DFT (PBE) predicts that orthorhombic In₂Sb₂SeSTe₄ in No. 44 has a unit-cell volume of 593.2 Å³, a number of atoms in the cell of 20 and a volume per atom of 29.66 Å³.
DFT (PBEsol) gives monoclinic InAl₂GaP₃As in No. 6 a unit-cell volume of 177.0 Å³ and a number of atoms in the cell of 8.
r²SCAN+U predicts that orthorhombic YNi₂InO₇ in No. 74 has a unit cell volume (44 atoms) of 457.6 Å³ and a volume per atom of 10.40 Å³.
r²SCAN+U predicts that LuNiO2 in C2/m has a unit cell volume (8 atoms) of 116.4 Å³.
DFT (PBE) gives tetragonal BaTaNO₂ in No. 123 a cell volume of 70.17 Å³ and a number of formula units Z of 1.
vdW-DF3-opt2 predicts that Mg2Mo3O8 in P63mc (remark: doubtful: the cells may differ in a second way, such as a distortion that only some of them made, so their differences needn't come from the stated change) has a cell volume V (Z = 2) of 297.9 Å³ and a volume per atom of 11.46 Å³.
PET-OMAD-S (machine-learned potential) predicts that hexagonal NbSe in No. 187 has a cell volume (2 atoms) of 34.37 Å³ and a volume per atom of 17.19 Å³.
optB88-vdW gives monoclinic Hf₂VTe₆ in No. 12 a cell volume V (Z = 2) of 550.6 Å³.
MACE-MPA-0 (machine-learned potential) predicts that tetragonal La₂GaScO₆ in No. 123 has a unit cell volume (Z = 1) of 127.4 Å³ and a volume per atom of 12.74 Å³.
r²SCANh predicts that tetragonal SrTiO₃ has a unit cell volume of 236.4 Å³, a number of formula units Z of 4 and a volume per atom of 11.82 Å³.
DFT (r2SCAN) gives hexagonal InB₂As₃ in No. 186 a conventional cell volume of 220.3 Å³ and a number of atoms in the cell of 12.
PET-OMat-S (machine-learned potential) predicts that Sc2GeTe in R-3m has a unit cell volume (hexagonal axes, Z = 3) of 282.0 Å³.
DFT (PBEsol) gives Mn2TlS2 in I4/mmm a conventional cell volume of 171.6 Å³, a number of atoms in the cell of 10 and a volume per atom of 17.16 Å³.
SevenNet-l3i5 (machine-learned potential) gives rhombohedral EuOBr in No. 166 a unit cell volume (hexagonal axes, 18 atoms) of 446.9 Å³.
DFT (r2SCAN) gives Bi2SO6 in Ccce a unit cell volume of 479.1 Å³ and a number of formula units Z of 4.
DFT (PBEsol) gives tetragonal Bi₂S₂Te in No. 139 a unit cell volume of 267.8 Å³ and a number of atoms in the cell of 10.
DFT (PBEsol) predicts that CuZn6 in Fm-3m has a conventional cell volume of 406.4 Å³, a number of formula units Z of 4 and a volume per atom of 14.51 Å³.
DFT (r2SCAN) gives Pb3AlF9·H2O in P-1 a volume of the unit cell of 413.1 Å³ and a number of formula units Z of 2.
MACE-MPA-0 (machine-learned potential) predicts that trigonal TiNi₃Zn₂ in No. 164 has a volume of the unit cell (12 atoms) of 149.7 Å³.
PBE+SOC predicts that wurtzite CdTe has a conventional cell volume (4 atoms) of 145.2 Å³.
MS1 gives monoclinic BaCaSnF₈ in No. 8 a unit cell volume (22 atoms) of 360.1 Å³.
DFT (PBEsol) predicts that orthorhombic TaMoIrRh in No. 47 has a cell volume V (4 atoms) of 59.67 Å³.
PET-MAD-S 1.6+D3(BJ) (machine-learned potential) gives orthorhombic Li₂SiO₃ in No. 36 a conventional cell volume of 228.6 Å³ and a number of atoms in the cell of 24.
DFT (r2SCAN) predicts that tetragonal SrAl₃B in No. 99 has a volume of the unit cell of 1171 Å³ and a number of formula units Z of 12.
DFT (r2SCAN) predicts that trigonal GaAl₂P₂As in No. 156 has a conventional cell volume of 127.1 Å³, a number of formula units Z of 1 and a volume per atom of 21.19 Å³.
PET-OMat-S (machine-learned potential) gives AgCu3Al2 in P3m1 a volume of the conventional unit cell (Z = 1) of 84.53 Å³.
optB86b-vdW gives orthorhombic ThPa₂Te₉ in No. 60 a unit cell volume of 1618 Å³ and a number of formula units Z of 4.
DFT (PBEsol) gives orthorhombic Mn₂Fe₄AlSn₅ in No. 71 a unit cell volume (24 atoms) of 407.0 Å³ and a volume per atom of 16.96 Å³.
DFT (r2SCAN) predicts that hexagonal Lu₃Sc₅S in No. 189 has a unit cell volume (Z = 1) of 216.7 Å³ and a volume per atom of 24.07 Å³.
rev-vdW-DF2 gives SrScIr4 in F-43m a unit cell volume of 427.7 Å³, a number of formula units Z of 4 and a volume per atom of 17.82 Å³.
DFT (r2SCAN) predicts that orthorhombic Tl₃VO₄ in No. 44 has a unit cell volume of 314.7 Å³ and a number of atoms in the cell of 16.
GFN1-xTB (tight binding) gives monoclinic Ga₂InBAs₄ in No. 6 a unit cell volume (8 atoms) of 169.4 Å³.